Computed values

1. monoclinic Pd8AlTe2 (space group C2/m, No. 12): r²SCAN mean ε2 over 800–2500 nm (interband only, no Drude term) 38
2. orthorhombic NbMoB (space group Cmcm, No. 63): r²SCAN mean ε2 over 800–2500 nm (interband only, no Drude term) 40
3. monoclinic Pt2Au3Zn4 (space group C2/m, No. 12): r²SCAN mean ε2 over 800–2500 nm (interband only, no Drude term) 29
4. Ti6GeC3 (space group P21/m): r²SCAN mean ε2 over 800–2500 nm (interband only, no Drude term) 35
5. hexagonal Ba2Ga3Si (space group P-6m2, No. 187): r²SCAN mean ε2 over 800–2500 nm (interband only, no Drude term) 15
6. Au3In (space group I4/mmm): r²SCAN mean ε2 over 800–2500 nm (interband only, no Drude term) 23
7. CaSc3Pd8 (space group R3m): r²SCAN mean ε2 over 800–2500 nm (interband only, no Drude term) 46
8. monoclinic BaCu3As2 (space group C2/m, No. 12): r²SCAN mean ε2 over 800–2500 nm (interband only, no Drude term) 11
9. V2Ru5Ir (space group Cm): r²SCAN mean ε2 over 800–2500 nm (interband only, no Drude term) 74
10. monoclinic ordered RhGe0.5Si0.5 (space group P21/m, No. 11): r²SCAN mean ε2 over 800–2500 nm (interband only, no Drude term) 11
11. hexagonal GdAuIn (space group P-62m, No. 189): r²SCAN mean ε2 over 800–2500 nm (interband only, no Drude term) 31
12. tetragonal Y2Ta2GeSi (space group P4mm, No. 99): r²SCAN mean ε2 over 800–2500 nm (interband only, no Drude term) 19